Simulation summary

AlAsFeN (P3m1) | PBE (remark: not the ground state) | cell volume (Z = 1) 63.13 Å³
CeOCl (Cmme) | PBE | cell volume (12 atoms) 231.2 Å³